Calculations on the (010) Cs2PdSb2 surface (Cmcm) (t_film = 15.1 Å) with HSE06 yield a mean nearest-neighbor separation of 3.073 Å, a separation of the film's two opposite outermost atomic planes of 13.58 Å and a shortest interatomic contact of 2.678 Å. Calculations on Rb2MgH4 (I4/mmm) (using the Cs2MgH4 cell parameters) with r²SCAN yield a calculated smallest valence-to-conduction band gap at the same k-point of 3.858 eV.